[PBE] Cu4SnP4 (P-43m): conventional cell volume (9 atoms) = 168.1 Å³
[HSE06] GaIn3P3As (R3m): conventional cell volume (hexagonal axes) = 600.5 Å³, number of formula units Z = 3
[PET-OMat-S (machine-learned potential)] Ti2SiN (R-3m): conventional cell volume (hexagonal axes, Z = 3) = 151.8 Å³
[PBEsol] Zr2SrCaO6 (P4/mmm): conventional cell volume = 138.6 Å³, number of formula units Z = 1
[PBEsol] W2Si3C5 (R3m): conventional cell volume (hexagonal axes, 30 atoms) = 337.4 Å³
[AM05] face-centered cubic Ru: conventional cell volume (4 atoms) = 53.19 Å³, volume per atom = 13.30 Å³
[r²SCAN] SnIr2Nb2Si (Pm): conventional cell volume = 445.9 Å³, number of formula units Z = 4
[PBEsol] Sc3AlGaN5 (Imm2): conventional cell volume = 207.6 Å³, number of formula units Z = 2, volume per atom = 10.38 Å³
[r²SCAN] ZnBe4S5 (R3m): conventional cell volume (hexagonal axes, Z = 3) = 463.1 Å³
[PET-OMAD-S (machine-learned potential)] ordered Ta0.5Nb0.5C (P-6m2): conventional cell volume = 51.71 Å³, number of atoms in the cell = 4
[WC] CdMgGe2P3As (P1): conventional cell volume = 181.9 Å³, number of atoms in the cell = 8
[r²SCAN+rVV10] Mo31SiS64 (P-6m2): conventional cell volume (96 atoms) = 1736 Å³
[HSE06] Ti6CON (P4_2nm): conventional cell volume (18 atoms) = 221.1 Å³
[r²SCAN] MnTaB (Pmma): conventional cell volume = 197.5 Å³, number of formula units Z = 6
[PBE+D3(BJ)] ordered GaSe0.5S0.5 (P6_3mc): conventional cell volume = 183.8 Å³, number of atoms in the cell = 8
[r²SCAN] Sr2MgWO6 (Fm-3m): conventional cell volume (40 atoms) = 495.2 Å³, volume per atom = 12.38 Å³
[r²SCAN] Ca4Bi2O (I4/mmm): conventional cell volume (14 atoms) = 371.8 Å³, volume per atom = 26.55 Å³
[PBEsol] Ge4P5N3 (R3): conventional cell volume (hexagonal axes) = 500.0 Å³, number of atoms in the cell = 36, volume per atom = 13.89 Å³
[PBEsol] CsCl-type CdSc: conventional cell volume = 42.34 Å³, number of formula units Z = 1, volume per atom = 21.17 Å³
[HSE03] ZnPt2Cu (I-4m2): conventional cell volume = 113.6 Å³, number of formula units Z = 2, volume per atom = 14.20 Å³
[PBEsol] Cd6S5Se (R3m): conventional cell volume (hexagonal axes, 36 atoms) = 908.8 Å³
[PBEsol] SnSi2O6 (C2): conventional cell volume (18 atoms) = 254.7 Å³
[PBE+U] VNa3O4 (Pmn2_1): conventional cell volume (16 atoms) = 248.0 Å³
[PET-MAD-S 1.6 (machine-learned potential)] Al2Ga2P3As (Pm): conventional cell volume = 168.2 Å³, number of atoms in the cell = 8